Computed values

Compound & Space group & Functional & Remark & Result \\
\hline
Na3FeF6 & P2_1/c, No. 14 & DFT-r2SCAN & - & unit cell volume 246.2 Å³; number of atoms in the cell 20 \\
CSi4 & Imm2 & PET-OMAD-S (machine-learned potential) & - & unit cell volume (20 atoms) 307.8 Å³ \\
In2AlAsP2 & P2 & r2SCAN+rVV10 & - & unit cell volume 1760 Å³; number of formula units Z 12 \\
C5HfN8 & I-4, No. 82 & DFT-PBEsol & - & unit cell volume 249.7 Å³; number of formula units Z 2; volume per atom 8.918 Å³ \\
AlCr7O12 & R3, No. 146 & r2SCAN+U & - & unit cell volume (hexagonal axes, Z = 3) 573.6 Å³ \\
Zr3TiC2Sn2 & P3m1, No. 156 & DFT-HSE06 & - & unit cell volume 136.4 Å³; number of formula units Z 1 \\
TiSe2 & R-3m, No. 166 & rVV10 & - & unit cell volume (hexagonal axes) 208.4 Å³; number of formula units Z 3 \\
orthorhombic MoF6 & - & r2SCAN+D3(BJ) & doubtful: the pseudopotential, basis or grid may have caused an error & unit cell volume (28 atoms) 376.4 Å³ \\
Sr2Pd2Mn2SiGe3 & C2 & DFT-r2SCAN & - & unit cell volume 392.3 Å³; number of formula units Z 2 \\
B2 TaRu & - & DFT-PBEsol & - & unit cell volume (2 atoms) 30.96 Å³ \\
Cs2PdH2 & I4/mmm, No. 139 & DFT-HSE06 & - & unit cell volume (10 atoms) 278.3 Å³ \\
rock-salt PbTe & Fm-3m & DFT (LDA) & - & unit cell volume (Z = 4) 259.7 Å³; volume per atom 32.47 Å³ \\
InSc2BN4 & Cm, No. 8 & PET-OMat-S (machine-learned potential) & - & unit cell volume (16 atoms) 227.8 Å³ \\
Pt2B & Pnnm, No. 58 & r2SCAN+SOC & - & unit cell volume 78.38 Å³; number of atoms in the cell 6 \\
MnPd3Zn2 & Cmmm, No. 65 & DFT-r2SCAN & - & unit cell volume (Z = 4) 341.3 Å³ \\
Pd3AgAu2O6 & P2/m & MACE-MPA-0 (machine-learned potential) & - & unit cell volume (12 atoms) 167.5 Å³; volume per atom 13.96 Å³ \\
Tl4GaSi3Te9 & R-3m & r2SCAN+rVV10 & - & unit cell volume (hexagonal axes, Z = 6) 3613 Å³ \\
Ir2Rh & P4/mmm, No. 123 & DFT-r2SCAN & - & unit cell volume (6 atoms) 84.24 Å³; volume per atom 14.04 Å³ \\
delta-AlO(OH) & Pmn2_1, No. 31 & DFT-r2SCAN & - & unit cell volume 56.00 Å³; number of atoms in the cell 8 \\
Ag2TlO4 & I4_1/a, No. 88 & DFT-PBEsol & - & unit cell volume 351.5 Å³; number of formula units Z 4 \\
Heusler Rh2CuSn & Fm-3m, No. 225 & DFT-r2SCAN & - & unit cell volume (Z = 4) 234.0 Å³ \\
BiSbTe3 & R3m, No. 160 & r2SCAN+rVV10 & - & unit cell volume (hexagonal axes) 510.0 Å³; number of atoms in the cell 15 \\
In2Ga2AlSb5 & R3m & PET-OMat-S (machine-learned potential) & - & unit cell volume (hexagonal axes) 980.3 Å³; number of formula units Z 3 \\
KCuAl2Se4 & Ama2, No. 40 & r2SCAN+rVV10 & - & unit cell volume (32 atoms) 821.1 Å³ \\